crystal  symmetry  case  theory  result
Ba5Nb3TaO15  P-3m1, #164  random solid solution  HSE  calculated band gap with spin-orbit coupling 4.16 eV; calculated least direct gap 4.21 eV; calculated gap bowing 0.33 eV; bowing with spin-orbit coupling 0.24 eV
La3YSb4  Cmmm, #65  -  HSE  calculated band gap with spin-orbit coupling 0.00 eV
Zr4Nb2C3Bi3  C2/c  -  r²SCAN  calculated band gap with spin-orbit coupling 0.00 eV
Ta6RhPt  Pm-3, #200  -  r²SCAN  calculated band gap with spin-orbit coupling 0.00 eV
Sc3Pd2Au3  P-62m, #189  -  r²SCAN  calculated band gap with spin-orbit coupling 0.00 eV
UPu4O10  I4/m, #87  -  r²SCAN  calculated band gap with spin-orbit coupling 0.00 eV
IrPtZn2  P4/mmm, #123  -  r²SCAN  calculated band gap with spin-orbit coupling 0.00 eV
CaInP  P4/nmm, #129  -  HSE  calculated band gap with spin-orbit coupling 0.00 eV
MgxZn1−xSe (x = 0.896)  P63mc, #186  random solid solution  HSE  calculated band gap with spin-orbit coupling 3.43 eV; calculated gap bowing 0.34 eV
RbPdNpSe3  P21/m, #11  -  r²SCAN+rVV10  calculated band gap with spin-orbit coupling 0.00 eV
W6B4C  Pbam  -  r²SCAN  calculated band gap with spin-orbit coupling 0.00 eV
MgSn4  P21/c, #14  -  r²SCAN  calculated band gap with spin-orbit coupling 0.00 eV
CaPd2Au5  Pbam, #55  -  r²SCAN  calculated band gap with spin-orbit coupling 0.00 eV
Fe3Ir2  C2/m, #12  -  r²SCAN  calculated band gap with spin-orbit coupling 0.00 eV
Sn12PoS23  R3, #146  -  HSE06+D3  calculated band gap with spin-orbit coupling 1.46 eV; density 4.88 g/cm³; energy above competing phases 20 meV/atom
Au5SiSb  P4/mmm, #123  -  HSE  calculated band gap with spin-orbit coupling 0.00 eV